At the PET-OMAD-S (machine-learned potential) level, wurtzite gallium(III) antimonide shows a conventional cell volume of 114.0 Å³, a number of atoms in the cell of 4 and a volume per atom of 28.49 Å³.